Calculated properties

LDA gives ordered Ba0.5Ca0.5F in R-3m a lowest zone-center optical phonon frequency (negative if imaginary) of 109.5 cm^-1. HSE gives ordered MgS0.5Te0.5 in P1 a D_calc of 3.127 g/cc, an average nearest-neighbor distance of 2.539 Å, a cell length a of 7.369 Å, a lattice constant b of 7.387 Å and a unit cell dimension c of 8.591 Å. r2SCAN+rVV10 shifted to the HSE06 gap predicts that Pa2IBr8 in C2/m has a n(0) of 2.26, an optical dielectric constant of 5.10, a real refractive index (589 nm) of 2.01, a long-wavelength birefringence of 0.728, a double refraction for 589 nm light of 0.357 and a direct absorption onset at α = 1 μm⁻¹ of 0.82 eV. r2SCAN + SOC predicts that electrons in RhBO3 in R-3c (remark: The undoped crystal's own electrons and holes change the coefficient by 10 μV/K or more up to 10¹⁸ per cm³ at 900 K, and the second set's often at heavier doping and lower temperature too. Those values hang on the gap, and on giving electrons and holes the same relaxation time. r2SCAN usually makes a gap too narrow. HSE06 gives these bands a gap of 3.13 eV) has a largest ratio of power factor to scattering time at room temperature of 29 ×10¹⁰ W/(m K² s), a largest ratio of power factor to scattering time at 600 K of 60 ×10¹⁰ W/(m K² s) and a largest ratio of power factor to scattering time at 900 K of 74 ×10¹⁰ W/(m K² s). r²SCAN predicts that γ-titanium monoaluminide in P4/mmm has a minimum Al–Al interatomic distance of 2.81 Å and a minimum Ti–Ti interatomic distance of 2.81 Å. r2SCAN+rVV10 gives Rb2K5O2I3 in I4/mmm an energy separation between the two highest valence bands of 0.00 eV. r²SCAN gives MgVN2 in P2/c a formation energy relative to the convex hull of 28 meV/atom, a cohesion energy of 5.17 eV per atom and a D_calc of 4.56 g/cc. HSEsol predicts that ordered Sr0.5Ca0.5IrO3 in C2/m (m/n superlattice, m = 2, n = 2) has a magnetic moment of 0.20 μ_B/atom. r²SCAN gives Cr2MnRuN in Amm2 a calculated band gap of 0.00 eV. r²SCAN gives cubic disodium molybdate a clamped-ion dielectric constant ε∞ for polaron modeling of 2.81, a zero-frequency permittivity ε(0) used in polaron modelling of 5.9 and an average LO phonon energy of 54 meV. GGA-PBEsol gives Sn4As3S in Cmmm a D(E) averaged from about 0.4 eV below to about 0.4 eV above EF of 0.429 states/eV per atom. r2SCAN with HSE06 band edges gives the C self-interstitial in CaB2C2 in I4/mcm a (0/-) CTL above the VBM of 0.80 eV and a (0/-) CTL below the CBM of 0.20 eV. r²SCAN predicts that platinum monoboride(01-12) surface in R-3m (terminated by B over Pt) has an E_vac − EF of 5.21 eV. r2SCAN+SOC predicts that SmOF in Pnma has a magnetic moment of 1.66 μ_B/atom. HSE06+D3 gives argon in P63/mmc (P = 8 GPa) a cell length a of 3.222 Å, a unit cell dimension c of 5.262 Å, a D_calc of 2.804 g/cc, an average nearest-neighbor distance of 3.222 Å and a ⟨dNN⟩ (Ar site, 12-fold coordination) of 3.222 Å. Experiment gives Ar (fcc, Fm-3m) at ambient pressure a density of 1.771 g/cm³ (0 K). GGA-PBEsol gives InSb2O4Br in P4/mmm a median photon energy of the optical transitions of 5.343 eV.